Simulation summary

Compound; Symmetry; Theory; Result
CaTiAs2O8; C2/m; DFT (r2SCAN); "cell volume V 315.3 Å³; number of formula units Z 2; volume per atom 13.14 Å³"
In2Si; Fm-3m; DFT (PBEsol); "unit cell volume 294.8 Å³; number of atoms in the cell 12"